{"formula": "Ta2NbSi", "sg": "I-4", "xc": "the learned potential PET-MAD (at r2SCAN's structures)", "MLIP formation energy [eV atom⁻¹]": -0.466, "ΔE vs. the mixture or the other trial (MLIP) [meV atom⁻¹]": 17, "machine-learned force field (MLFF) pressure in the DFT-optimised unit cell [GPa]": 0.1}